Calculated properties

Crystal, Symmetry, System, lab value, Theory, Remark, Result
δ-Ni2Al3, -, -, -, r2SCAN, -, mass-specific heat capacity at 300 K 0.563 kJ/(kg K); molar electronic heat capacity C_e 1.0 J/(mol K)
ScInN2, P2/m, -, -, PET-OMAD-S (machine-learned potential), -, lowest ω_opt(Γ) (< 0 if imaginary) 111.2 cm-1; direction-averaged CLTE at 300 K 10.78 ×10⁻⁶ K⁻¹; Grüneisen parameter at 300 K 2.062; heat capacity at 300 K under constant pressure 82.84 J/(mol K); S at 298.15 K 82.84 J/(mol K)
trigonal SrMgAu2Ga2, P-3m1, -, -, r2SCAN, -, hull distance 0.0 meV atom⁻¹; atomisation energy per atom 3.32 eV per atom; density of states at the Fermi level 0.30 per eV per atom; bare linear specific-heat coefficient γ_b 4.26 mJ/(mol K²); density 8.34 g/cm3; E_form (SOC) -0.660 eV per atom
L10 NiPt, P4/mmm, -, "Pt0.5Ni0.5 (alloy, disordered fcc, Fm-3m): Sommerfeld coefficient 12.81 mJ/(mol K²) (polycrystal, disordered, low-temperature specific heat)", PBEsol+DMFT, -, Sommerfeld constant 13.350 mJ/(mol K²)
tetragonal ScNiRhGe3, I4/mmm, -, -, r2SCAN, -, hull distance 33 meV atom⁻¹; atomisation energy per atom 4.90 eV per atom; density of states at the Fermi level 0.37 per eV per atom; bare linear specific-heat coefficient γ_b 5.28 mJ/(mol K²); density 7.26 g/cm3
rock-salt SnSb, -, -, SnSb (phase not stated): linear thermal expansion coefficient 15.8 10⁻⁶/K (298 K), PBEsol, -, direction-averaged CLTE at 300 K 16.70 ×10⁻⁶ K⁻¹; Grüneisen parameter at 300 K 2.057; heat capacity at 300 K under constant pressure 51.22 J/(mol K); S at 298.15 K 94.68 J/(mol K)
tetragonal Cs2RbPa2O7, I4/mmm, -, -, r2SCAN, -, hull distance 31 meV atom⁻¹; atomisation energy per atom 5.83 eV per atom; density of states at the Fermi level 0.47 per eV per atom; bare linear specific-heat coefficient γ_b 13.3 mJ/(mol K²); density 6.61 g/cm3; E_form (SOC) -2.978 eV per atom
triclinic (C8H14N2)Br2, P-1, -, -, r²SCAN+rVV10, -, Cv (T = 50 K) 68 J/(mol K); Cv (T = 100 K) 114 J/(mol K); Cv (T = 200 K) 172 J/(mol K); Cv (T = 298 K) 226 J/(mol K); Cv (T = 600 K) 372 J/(mol K); Cv (T = 1000 K) 484 J/(mol K)
monoclinic LaZrF7, P2_1, -, -, r2SCAN, -, Cv (T = 50 K) 54.0 J/(mol K); Cv (T = 100 K) 113.4 J/(mol K); Cv (T = 200 K) 171.0 J/(mol K); Cv (T = 298 K) 194.4 J/(mol K); Cv (T = 600 K) 216.0 J/(mol K); Cv (T = 1000 K) 221.4 J/(mol K)
tetragonal Co2PdSi2, P4/mbm, -, -, PBEsol+DMFT, -, Sommerfeld constant 8.555 mJ/(mol K²)
LiCr4AlC2, Pmma, "double counting: fixed, bands: pbesol, kelvin: 600", -, PBEsol+DMFT at 600 K with a fixed double counting, -, "smaller of the magnetic-ion shares of the valence and conduction band edge states in DMFT, taken as 0 when no gap exists or a wide band sets it 0.00 %; electronic heat capacity coefficient by DMFT 33.6 mJ/(mol K²)"
LuFeB4, Pbam, -, -, r²SCAN+DMFT at 600 K with a fixed double counting, -, "smaller of the magnetic-ion shares of the valence and conduction band edge states in DMFT, taken as 0 when no gap exists or a wide band sets it 0.00 %; electronic heat capacity coefficient by DMFT 4.08 mJ/(mol K²)"
cubic Ca2OsH6, Fm-3m, -, -, r2SCAN, -, Cv (T = 50 K) 19.8 J/(mol K); Cv (T = 100 K) 48.6 J/(mol K); Cv (T = 200 K) 81.9 J/(mol K); Cv (T = 298 K) 109.8 J/(mol K); Cv (T = 600 K) 162.9 J/(mol K); Cv (T = 1000 K) 193.5 J/(mol K)
orthorhombic Fe6Mg2SnPb3, Imm2, at 9 GPa, -, PBEsol+DMFT, -, Sommerfeld constant 337.2 mJ/(mol K²)
TiAgSn, F-43m, -, -, PBEsol+DMFT, not the ground state, Sommerfeld constant 13.206 mJ/(mol K²)
monoclinic Ti4Ni2Pd3, C2/m, -, -, r2SCAN, -, hull distance 81 meV atom⁻¹; atomisation energy per atom 4.92 eV per atom; density of states at the Fermi level 0.89 per eV per atom; bare linear specific-heat coefficient γ_b 18.90 mJ/(mol K²); density 8.03 g/cm3
cubic CaAl2La, Fm-3m, -, -, PBEsol, -, lowest ω_opt(Γ) (< 0 if imaginary) 161.6 cm-1; direction-averaged CLTE at 300 K 13.94 ×10⁻⁶ K⁻¹; Grüneisen parameter at 300 K 1.266; heat capacity at 300 K under constant pressure 98.08 J/(mol K); S at 298.15 K 144.96 J/(mol K)
TiAl7, Fm-3m, -, -, r2SCAN, -, hull distance 70 meV atom⁻¹; atomisation energy per atom 3.88 eV per atom; density of states at the Fermi level 0.61 per eV per atom; bare linear specific-heat coefficient γ_b 11.60 mJ/(mol K²); density 3.10 g/cm3
Mn5Co6Ga, Cmmm, -, -, r2SCAN, -, hull distance 53 meV atom⁻¹; atomisation energy per atom 4.09 eV per atom; density of states at the Fermi level 0.59 per eV per atom; bare linear specific-heat coefficient γ_b 16.7 mJ/(mol K²); density 8.45 g/cm3
monoclinic Ni3Te2, C2/m, -, -, r²SCAN+rVV10, -, hull distance 26 meV atom⁻¹; atomisation energy per atom 4.09 eV per atom; density of states at the Fermi level 0.74 per eV per atom; bare linear specific-heat coefficient γ_b 8.75 mJ/(mol K²); density 7.96 g/cm3; E_form (SOC) -0.134 eV per atom
SrLaPd5Ge2, P4/mmm, -, -, r2SCAN, -, hull distance 78 meV atom⁻¹; atomisation energy per atom 4.49 eV per atom; density of states at the Fermi level 0.61 per eV per atom; bare linear specific-heat coefficient γ_b 12.96 mJ/(mol K²); density 8.64 g/cm3
amorphous In49Zn26Sn25 oxide, -, -, -, r²SCAN+rVV10, a learned potential made the glass, vibrational contribution to the entropy at 300 K 2.65 k_B per atom; zero-point energy 61.8 meV atom⁻¹
cubic HfFeIrGa, F-43m, -, -, PBEsol+DMFT, -, Sommerfeld constant 1.404 mJ/(mol K²)
Zr3P, P42/n, -, -, r2SCAN, -, hull distance 0.0 meV atom⁻¹; atomisation energy per atom 6.06 eV per atom; density of states at the Fermi level 0.72 per eV per atom; bare linear specific-heat coefficient γ_b 6.76 mJ/(mol K²); density 6.41 g/cm3
orthorhombic Sc11Ni4Al9, Cmmm, -, -, r2SCAN, -, hull distance 0.0 meV atom⁻¹; atomisation energy per atom 4.54 eV per atom; density of states at the Fermi level 0.47 per eV per atom; bare linear specific-heat coefficient γ_b 26.9 mJ/(mol K²); density 3.75 g/cm3
tetragonal Ru2CoCuAl2, P4/mmm, -, -, PBEsol+DMFT, -, Sommerfeld constant 19.374 mJ/(mol K²)
orthorhombic TiTa2C2, Immm, lattice parameters set to HfTa2C2 values, -, PBEsol+DMFT, -, Sommerfeld constant 4.420 mJ/(mol K²)
monoclinic MnRh2Te2Se2, C2/m, -, -, r2SCAN, -, hull distance 46 meV atom⁻¹; atomisation energy per atom 3.94 eV per atom; density of states at the Fermi level 0.07 per eV per atom; bare linear specific-heat coefficient γ_b 1.19 mJ/(mol K²); density 7.39 g/cm3; E_form (SOC) -0.548 eV per atom
tetragonal Mg2HfPt9, P4/mmm, -, -, r2SCAN, -, hull distance 6 meV atom⁻¹; atomisation energy per atom 5.89 eV per atom; density of states at the Fermi level 0.73 per eV per atom; bare linear specific-heat coefficient γ_b 20.6 mJ/(mol K²); density 17.76 g/cm3; E_form (SOC) -0.788 eV per atom
orthorhombic Ca3Ga2Ge3, Cmcm, -, -, r2SCAN, -, hull distance 87 meV atom⁻¹; atomisation energy per atom 3.51 eV per atom; density of states at the Fermi level 0.37 per eV per atom; bare linear specific-heat coefficient γ_b 7.04 mJ/(mol K²); density 4.31 g/cm3
orthorhombic Y3Sc2In3, Immm, -, -, r2SCAN, -, hull distance 79 meV atom⁻¹; atomisation energy per atom 3.92 eV per atom; density of states at the Fermi level 0.83 per eV per atom; bare linear specific-heat coefficient γ_b 15.60 mJ/(mol K²); density 5.55 g/cm3
tetragonal Nb2Si3C5, I-4m2, -2.4% (001) biaxial strain, -, PBEsol+DMFT, -, Sommerfeld constant 6.43 mJ/(mol K²)